Calculated properties

Task: estimate the r2SCAN+rVV10 result for TaWSe4 (space group P-6m2, no. 187).
Answer: Ta 5d contribution to N(E_F) in states per eV per Ta atom 0.96, W 5d contribution to N(E_F) in states per eV per W atom 0.099 and Se 4p contribution to N(E_F) in states per eV per Se atom 0.088

Q: What does r2SCAN give for Ba(SCN)2 (space group C2/c, no. 15)?
A: The high-frequency dielectric constant ε_∞ is 3.14, the vibrational part of the static dielectric constant is 3.85, the optical index n is 1.77, the linear birefringence is 0.292, the reflectivity below the band gap is 0.077 and the electronic polarizability is 15.2 Å³ per formula unit.

Task: estimate the r2SCAN result for Ca2NiCu3Sb4 (space group P-4m2, no. 115).
Answer: plasma energy ħω_p 4.13 eV, root-mean-square Fermi velocity 6.02 ×10⁵ m/s, figure of merit ρ_0λ 19.2 ×10⁻¹⁶ Ω m², minimum plasma energy ħω_p 3.25 eV, maximum plasma frequency 4.51 eV and electrical resistivity times electron mean free path (ρ·λ) for transport along the best axis 16.5 ×10⁻¹⁶ Ω m²

Task: estimate the r2SCAN+U result for Mn2Si(P2O7)2 (space group C2/c, no. 15).
Answer: shear modulus 41.5 GPa, elastic modulus (E) 101 GPa, Poisson's ratio ν 0.22, volumetric mass density 3.07 g/cm^3, incompressibility K 57.7 GPa and A_U 0.42

Q: What does r2SCAN give for Rb2Ni3S4 (space group Fmmm, no. 69) (at 600 K)?
A: The intragrain lattice thermal conductivity along a for a grain size of 100 nm is 1.9 W/m-K, the lattice thermal conductivity along the b axis within a single 100 nm grain is 1.8 W/m-K and the lattice contribution to the thermal conductivity along c within one grain of size 100 nm is 0.27 W/m-K.

Q: What does r2SCAN give for La2NiSiN (space group P21/m, no. 11)?
A: The R(450 nm) is 37 %, the R(550 nm) is 38 %, the R(633 nm) is 36 % and the R(650 nm) is 37 %.

Q: What does r2SCAN+rVV10 give for the (100) ordered Sn0.25Ge0.75Te surface (space group Pmmm, no. 47) (top layer a half layer of Ge2Te2, then SnGeTe2)?
A: The surface formation energy is 0.44 J/m².

When Cs2CdGe3S8 (P212121) is measured, the band gap is 3.38 eV (orthorhombic).
Task: estimate the B3LYP result for Cs2CdGe3S8 (space group P212121, no. 19).
Answer: calculated min. direct gap 3.70 eV

Task: estimate the r2SCAN result for KAg2F4 (space group C2/c, no. 15).
Answer: largest magnetic moment from the spin density integrated over an atomic sphere 0.49 μB and energy of the lowest competing magnetic order relative to the lowest altermagnetic order -11 meV per magnetic atom

Task: estimate the r2SCAN+D3(BJ)-ATM result for La2ScTiO6 (space group P21/c) (remark: doubtful: it includes the strain energy of another functional's geometry).
Answer: formation energy per atom -3.71 eV per atom

In experiments on Nb0.5Mo0.5 (alloy, bcc, Im-3m), the Debye temperature is 380 K (calorimetric).
Task: estimate the HSE06 result for NbMo (space group Fd-3m).
Answer: c44 36.43 GPa, isotropic Poisson ratio (VRH) 0.383, longitudinal sound velocity v_l (polycrystalline) 5.758 km s⁻¹, transverse wave speed c_T in a polycrystalline solid 2.507 km s⁻¹ and Θ_D (elastic) 332.1 K

Task: estimate the HSE06+SOC result for Ge/GaP0.6875Sb0.3125 (substrate: Ge(110)).
Answer: valence band offset of Ge with respect to GaP0.6875Sb0.3125 0.416 eV, calculated band gap E_g of Ge 0.716 eV and calculated band gap E_g of GaP0.6875Sb0.3125 1.48 eV

Task: estimate the r2SCAN result for PbGa2O4 (space group Ama2, no. 40).
Answer: elastic stiffness C44 24.3 GPa, elastic stiffness C55 38.1 GPa and elastic stiffness C66 33.2 GPa

Q: What does r2SCAN give for the (0001) Sr2Mg3ZnP4 surface (space group P-3m1, no. 164)?
A: The surface formation energy is 0.73 J/m².

Task: estimate the r2SCAN result for Ag2Te2Se (space group C2/m, no. 12).
Answer: a 7.263 angstrom, unit cell dimension b 4.157 angstrom, c 9.072 angstrom, volumetric mass density 6.931 g/cm^3, average nearest-neighbor distance 2.762 angstrom and angle between the a and c axes of the conventional cell 105.9 °

Task: estimate the r2SCAN+rVV10 with HSE06 band edges result for a missing Pt atom in Pt2SnS6 (space group C2/m, no. 12) (in the growth that favours it most).
Answer: formation energy at the VBM for charge state -4 9.89 eV

Q: What does r2SCAN+rVV10 shifted to the HSE06 gap give for K2Se (space group Pnma)?
A: The long-wavelength refractive index is 1.90, the high-frequency dielectric constant ε_∞ is 3.60, the n at 589 nm is 1.99, the double refraction at long wavelengths is 0.017, the optical birefringence at 589 nm is 0.021 and the V-number is 11.

Experimentally, PuP (Fm-3m) has a saturation moment per atom of 0.385 μB (NaCl type, extrapolated to 0 K).
Task: estimate the MGGAC result for PuP (space group Fm-3m).
Answer: magnetic moment 2.45 μB/atom

Task: estimate the r2SCAN result for Y5ScN6 (space group C2/m).
Answer: elastic stiffness C11 352 GPa, elastic stiffness C12 87.9 GPa, elastic stiffness C13 83.6 GPa, elastic stiffness C22 351 GPa, elastic stiffness C23 84.0 GPa and elastic stiffness C33 355 GPa

Q: What does r2SCAN give for Pd2Si (space group P-62m, no. 189)?
A: The TCR at 300 K is 0.35 % per K, the electrical resistivity at 77 K is 4.5 micro-ohm cm, the ρ_wire (8 nm, 300 K, best of three axes) is 35 micro-ohm cm, the current-weighted average electron MFP ⟨ℓ⟩ at 300 K is 9.1 nm, the Drude momentum relaxation time at 300 K is 11 fs and the κ_el at 300 K from the Wiedemann–Franz relation is 33 W/m-K.

Q: What does r2SCAN+rVV10 give for the hexagonal BN (0001)/cubic C (111) interface?
A: The shortest interatomic distance across the interface is 1.89 angstrom.

Q: What does r2SCAN+rVV10 give for AgBi (space group P21/m, no. 11)?
A: The unscreened Drude plasma frequency ħω_p is 7.36 eV, the unscreened plasma energy (minimum over polarisation directions) is 7.16 eV, the lowest plasmon energy is 10.62 eV, the −Re(ε)/Im(ε) at a wavelength of 633 nm is 0.66, the solar absorptance of an opaque sample is 27 % and the visible light transmission (VLT) through a 10 nm film is 22 %.

Q: What does HSE06 give for Y2CSe (space group R-3m, no. 166)?
A: The calculated energy gap is 0.36 eV.

Task: estimate the r2SCAN result for PbTi2O5 (space group Pmmn, no. 59).
Answer: formation energy per atom -2.80 eV per atom